Calculated properties

Task: estimate the DFT-r2SCAN result for Zr2(AsO4)2(SO4) (No. 9).
Answer: mean Bader charge (Zr) 2.81 e, mean Bader charge (As) 2.96 e, mean Bader charge (S) 4.16 e and mean Bader charge (O) -1.31 e

Q: What does DFT-r2SCAN give for Mg2RhAu4 (I4/mmm)?
A: The mean Bader charge (Mg) is 1.62 e, the mean Bader charge (Rh) is -0.59 e and the mean Bader charge (Au) is -0.66 e.

Q: What does DFT-r2SCAN give for B11 ZrAg?
A: The mean Bader charge (Ag) is -0.55 e.

Q: What does DFT-r2SCAN give for SmRh (No. 221)?
A: The mean Bader charge (Sm) is 1.42 e and the mean Bader charge (Rh) is -1.42 e.